Simulation summary

With r²SCAN, we obtain for the (001) surface of Sc3Hf4Zr4 (space group Immm) (17.4 Å film) a mean distance to the nearest neighbour of 3.103 Å, a distance between the film's outermost nuclei of 15.80 Å and a shortest distance between two atoms of 3.065 Å.
Calculations on Ca2PtAu3Sn4 (space group P-4m2) with r²SCAN yield a unscreened plasma energy of free electrons of 5.37 eV, a least unscreened plasma energy over polarisations of 4.65 eV, a lowest plasmon of 12.18 eV, a plasmonic quality −ε1/ε2 at 633 nm of 0.37, a sunlight absorbed by an opaque piece of 36 % and a daylight through a 10 nm film of 37 %.
With r²SCAN, we obtain for zircon-type CeSiO4 an electrons per atom (filled shells, O 2p) of 4.9 and a band centre from the valence band top (filled shells, O 2p) of -2.13 eV.
Calculations on Pb4Sn3S2Te5 (space group Cm) with HSE06 yield a calculated band gap of 0.4 eV.
Calculations on cubic K3Bi (space group Fm-3m) with r2SCAN+rVV10 yield a bulk modulus of 14 GPa.
With r2SCAN+rVV10 shifted to the HSE06 gap, we obtain for C18H20N4 (space group P-1) a refractive index at 589 nm (at 50° from b) of 1.54, a refractive index at 589 nm (at 43° from a) of 1.81 and a refractive index at 589 nm (at 37° from c) of 2.02.
With r2SCAN+U+rVV10 with independent particles and HSE06's gap, at 589 nm, we obtain for CdCl2-type NiCl2 (r2SCAN+U+rVV10 relaxed structure) a refractive index of 1.97 and a birefringence of 0.0770.
With PBEsol, we obtain for the (100) surface of Hg3STe2 (space group Cmc21) (20.0 Å film) a surface electron affinity of 4.8 eV.
With r²SCAN, we obtain for Zr4CSe5 (space group C2/m) (remark: metallic, and in good metals electrons carry most of the heat) a bulk over shear modulus of 1.39, a longitudinal sound speed of 4.75 km/s, a transverse sound speed of 2.88 km/s, a mean sound speed of 3.18 km/s, a Debye temperature of 340 K and a minimum lattice thermal conductivity of 0.76 W/(m K).
With r²SCAN, we obtain for Sr2Pd6ZnAs (space group C2/m) an interband ε2 (0.5 eV) of 32, an interband ε2 (0.75 eV) of 31, an interband ε2 (1 eV) of 29, an interband ε2 (1.25 eV) of 22, an interband ε2 (1.5 eV) of 19 and an interband ε2 (2 eV) of 19.
With BLYP, we obtain for tetragonal BaC2 (space group I4/mmm) a calculated least direct gap of 2.55 eV.
With r²SCAN, we obtain for V3WIr4 (space group Pmmm) a mean Bader basin volume (V) of 9.2 Å³, a mean Bader basin volume (W) of 13.3 Å³ and a mean Bader basin volume (Ir) of 17.8 Å³.